compound & space group & method & remark & result \\
\hline
ZnF3 & R-3c & DFT (r2SCAN) & - & max. atomic moment 0.30 Bohr magnetons; absolute value of the spin polarization at E$_F$ 98 % \\
Hg$_3$Ni$_2$Te$_2$Cl$_6$ & P-3m1, No. 164 & DFT (PBE) & - & max. atomic moment 1.48 Bohr magnetons; spontaneous magnetization 0.00 T; E(lowest non-FM order) − E(FM) -1 meV per magnetic atom \\
Zn2CoSe3·8H2O & P21 & r2SCAN+rVV10 & the magnetic order is undecided & max. atomic moment 2.34 Bohr magnetons; spontaneous magnetization 0.00 T; E(lowest non-FM order) − E(FM) -89 meV per magnetic atom \\
CoMn$_2$O$_6$ & C2/m, No. 12 & r2SCAN+U & - & max. atomic moment 2.59 Bohr magnetons; spontaneous magnetization 0.00 T \\
PdCrCl$_6$ & C2, No. 5 & r2SCAN+U+rVV10 & the magnetic order is undecided & max. atomic moment 2.69 Bohr magnetons; spontaneous magnetization 0.13 T; E(lowest non-FM order) − E(FM) -18 meV per magnetic atom \\
Fe$_2$Cr$_3$S$_6$ & P31m, No. 157 & DFT (PBE) & - & max. atomic moment 2.65 Bohr magnetons; spontaneous magnetization 0.13 T; absolute value of the spin polarization at E$_F$ 98 %; E(lowest non-FM order) − E(FM) -123 meV per magnetic atom \\
NaOsSiO6 & P312 & DFT (r2SCAN) & - & max. atomic moment 0.38 Bohr magnetons; spontaneous magnetization 0.00 T; E(lowest non-FM order) − E(FM) -12 meV per magnetic atom \\
CuZnGeO$_4$ & Pccm, No. 49 & DFT (r2SCAN) & - & max. atomic moment 0.66 Bohr magnetons; spontaneous magnetization 0.00 T; E(lowest non-FM order) − E(FM) -18 meV per magnetic atom \\
RbCrF$_3$ & P4/mbm, No. 127 & r2SCAN+U & - & max. atomic moment 3.10 Bohr magnetons; spontaneous magnetization 0.00 T; E(lowest non-FM order) − E(FM) -4 meV per magnetic atom \\
tetragonal CoSe & P4/nmm, No. 129 & DFT (PBE) & - & max. atomic moment 0.07 Bohr magnetons; spontaneous magnetization 0.03 T; absolute value of the spin polarization at E$_F$ 12 %; E(lowest non-FM order) − E(FM) 1 meV per magnetic atom \\
V5O4(PO4)2 & P-1 & DFT (r2SCAN) & - & max. atomic moment 1.73 Bohr magnetons; spontaneous magnetization 0.00 T; E(lowest non-FM order) − E(FM) -85 meV per magnetic atom \\
CsMoF$_4$ & P2/m, No. 10 & DFT (r2SCAN) & - & max. atomic moment 1.13 Bohr magnetons; spontaneous magnetization 0.00 T; E(lowest non-FM order) − E(FM) -214.5 meV per magnetic atom \\